Simulation summary

With r2SCAN+rVV10 with HSE06 band edges, we obtain for Cmc21 K2S3(110) on Pbca ZnSb(001) an Ev(K2S3) - Ev(ZnSb) of -1.32 eV.

Calculations on Zr4IrPt (space group P4/mcc) with r²SCAN yield an average Bader volume of Zr of 17.8 Å3, an average Bader volume of Ir of 25.2 Å3 and an average Bader volume of Pt of 25.1 Å3.